Calculated properties

crystal & symmetry & method & cell volume V (hexagonal axes, 30 atoms) [Å³] \\
\hline
FeNiTi$_2$O$_6$ & R3 & SCAN+rVV10 & 302.4 \\